When Li4SeS (R-3m) (1 + 1 superlattice) is calculated with HSE06@PBE, the calculated band gap Eg is 3.82 eV.
We ran r2SCAN+rVV10 on NbPSe (Immm) and found that its calculated band gap Eg is 0.00 eV.